Simulation summary

NaIn2Ga (space group P4/mmm), wavelength: 633, thickness: 10 by PBEsol, from the optical spectrum => plasma frequency of the Drude term 8.81 eV
TiOF (space group P4/mmm) by r2SCAN, from the optical spectrum => plasma frequency of the Drude term 4.89 eV
Co3AlSi5 (space group Imm2) by r2SCAN, from the optical spectrum => plasma frequency of the Drude term 5.93 eV
Y5InTe4 (space group I4/m) by r2SCAN+rVV10, from the optical spectrum => plasma frequency of the Drude term 3.50 eV
AlC2Zr3 MAX phase by r2SCAN+rVV10, from the optical spectrum => plasma frequency of the Drude term 3.47 eV
ScCrC2 (space group P63/mmc) by r2SCAN, from the optical spectrum => plasma frequency of the Drude term 3.40 eV